Calculated properties

HSE06 with spin–orbit coupling predicts that mobile holes (h⁺) in Ba$_{2}$MgGe$_{2}$O$_{7}$ in P-42$_{1}$m (remark: The holes are so heavy that they may hop rather than move in bands, which the calculation assumes) has a maximum PF/τ at 300 K of 7.2 ×10¹⁰ W/(m K² s).

r2SCAN with spin–orbit coupling gives ordered SnTe$_{0.25}$Se$_{0.5}$S$_{0.25}$ in P2/m (remark: The undoped crystal's own electrons and holes change the coefficient by 10 μV/K or more up to 10¹⁹ per cm³ at 300 K, up to 10²⁰ at 600 K and up to 10²⁰ at 900 K, and the second set's often at heavier doping and lower temperature too. Those values, of which some even have their sign reversed, hang on the overlap, and on giving electrons and holes the same relaxation time. r2SCAN can close a real gap. HSE06 gives these bands no gap) a Seebeck coefficient α (undoped, direction of maximum σ, T = 300 K) of -49 uV/K, a Seebeck coefficient α (undoped, direction of maximum σ, T = 600 K) of -24 uV/K, a Seebeck coefficient α (undoped, direction of maximum σ, T = 900 K) of 17 uV/K, a Seebeck coefficient S of the undoped material at 300 K along the axis of second-highest conductivity of -51 uV/K, a Seebeck coefficient S of the undoped material at 600 K along the axis of second-highest conductivity of -25 uV/K and a Seebeck coefficient S of the undoped material at 900 K along the axis of second-highest conductivity of 18 uV/K.

DFT (r2SCAN) gives Ti$_{3}$AgZn$_{4}$ in Pmmm a mean net atomic charge of Ti from Bader analysis of 1.10 e, a mean net atomic charge of Ag from Bader analysis of -0.45 e and a mean net atomic charge of Zn from Bader analysis of -0.71 e.

DFT (r2SCAN) predicts that Zr$_{5}$SnGe$_{2}$ in I4/mcm has a distance between the nearest zirconium and germanium atoms of 2.79 Å and a distance between the nearest zirconium and tin atoms of 3.02 Å.

r2SCAN+U predicts that Sr3NiFe2O9 in P-3m1 has a rigidity modulus of 94.6 GPa, an E-modulus of 234 GPa, a ν of 0.24, a mass density of 5.69 g cm⁻³, a bulk modulus B of 149 GPa and a universal elastic anisotropy index of 0.04.

r2SCAN+U gives Na2LiUBr6 in P21/c a distance between the nearest lithium and bromine atoms of 2.70 Å, a distance between the nearest uranium and bromine atoms of 2.91 Å and a distance between the nearest sodium and bromine atoms of 3.00 Å.

DFT (r2SCAN) predicts that VMnFe2 in P4/mmm has a vanadium 3d occupation number per atom of 3.9, a normalized first moment of the occupied V 3d projected density of states about E$_{F}$ of -2.43 eV, a manganese 3d occupation number per atom of 5.8, a normalized first moment of the occupied Mn 3d projected density of states about E$_{F}$ of -1.89 eV, an iron 3d occupation number per atom of 6.8 and a normalized first moment of the occupied Fe 3d projected density of states about E$_{F}$ of -2.40 eV.

r2SCAN with HSE06 band edges predicts that S on N's site in AlN in Fm-3m has a number of singly occupied orbitals in the +1 charge state of 0.00, a number of singly occupied orbitals in the 0 charge state of 1 and a number of singly occupied orbitals in the -1 charge state of 2.

DFT (PBEsol) gives Ti$_{2}$Hg in I4/mmm a minimum optical phonon frequency ω$_{min}$ at the Γ point (imaginary modes negative) of 101.0 cm⁻¹.

rev-vdW-DF2 gives GeSiO4 in P21/c (remark: doubtful: it includes the strain energy of another functional's geometry) a formation energy of -2.3 eV/atom.

r2SCAN+U+rVV10 predicts that Co3MnO8 in R-3m has a layer thickness between outermost atomic planes of 1.89 Å, a layer strain upon isolation from the bulk of -0.2 %, an interlayer spacing in the crystal of 4.38 Å and a min. interlayer contact length of 2.97 Å.

r2SCAN with HSE06 band edges gives As on O's site in wurtzite ZnO in P63mc (remark: further charges may be stable) a 300 K emission peak width (FWHM) for capture of a VBM hole by the -1 charge state of 0.44 eV.